Calculated properties

formula  space group  functional  remark  result
monoclinic Ag₂MgMnO₄  P2/m  HSE06  other calculations of this phase find no net moment  total magnetic moment 3.00 μB per formula unit
orthorhombic CrN₃Sm₂  Immm  r2SCAN  4f moments left out  total magnetic moment 0.00 μB/formula unit
CaMgIn  P-62m  r2SCAN  -  magnetic moment 0.00 μB per formula unit
tetragonal AsCsSr  P4/nmm  r2SCAN+rVV10  -  total spin moment 0.00 μB per formula unit
Ni7Cu  Fm-3m  SCAN  -  total spin moment per formula unit 4.58 μB
tetragonal Cu₂PS₄  I4̄2m  r2SCAN  -  net magnetic moment 0.85 μB per formula unit
Ti2VO4  P4122  r2SCAN+U  -  total magnetic moment 0.00 μB per formula unit
cubic Cr₂FeGa  F4̄3m  PBEsol  doubtful; another spin order may be lower  total spin moment per formula unit 0.97 μB
cubic FePbRu₂  Fm3̄m  revPBE  another spin order may be lower  total spin moment 4.25 μB/formula unit
rhombohedral I₄Mg₃SnTe₂  R3̄m  r2SCAN+rVV10  -  magnetic moment per formula unit 0.00 μB
MnGa4  Im-3m  BEEF-vdW  in its own antiferromagnetic order  total spin moment per formula unit 0.00 μB
cubic PoZn  F4̄3m  r2SCAN+rVV10  -  net magnetic moment 0.00 μB per formula unit
AcAgH3  Pm-3m  r2SCAN  -  magnetic moment 0.68 μB/formula unit
monoclinic AlS₃Sr₂  C2  r2SCAN  -  net moment per formula unit 0.00 μB
orthorhombic Hg₂Mn₃Se₄Te  Imm2  r2SCAN  another spin order may be lower  total spin moment 14.99 μB per formula unit
Zr3Nb2Si3C  P63/mcm  r2SCAN  -  total magnetic moment per formula unit 0.00 μB
cubic AlSnV₆  Pm3̄  OFR2  other calculations of this phase find no net moment  total spin moment per formula unit 2.28 μB
orthorhombic AlCa₂GaO₅  Ima2  r2SCAN  -  magnetic moment per formula unit 0.00 μB
monoclinic BiO₈SbSc₂  P2  r2SCAN+rVV10  -  magnetic moment 0.00 μB/formula unit
orthorhombic AsPbPd₄Sb₂  Imm2  r2SCAN+rVV10  -  magnetic moment 0.00 μB per formula unit
orthorhombic MnN₄SrY₂  Cmcm  r2SCAN  -  total spin moment 0.00 μB/formula unit
perovskite O₃RhSm  -  r2SCAN  4f moments left out  total magnetic moment 0.00 μB/formula unit
Cd3MnSe4  Pmm2  PBE  -  total magnetic moment per formula unit 0.00 μB
orthorhombic Pb₃₁RuSe₃₂  Fmm2  r2SCAN+rVV10  -  net magnetic moment 0.00 μB/formula unit